Task: estimate the r2SCAN with spin–orbit coupling result for electrons in CdZn3Se4 (Amm2).
Answer: thermopower S with 1e+18 carriers/cm³ at 300 K -227 μV/K, thermopower S with 1e+19 carriers/cm³ at 300 K -79 μV/K and thermopower S with 1e+20 carriers/cm³ at 300 K -22 μV/K

Task: estimate the DFT (r2SCAN) result for HfNb3AuIn (P1).
Answer: atomic volume 19 Å3/atom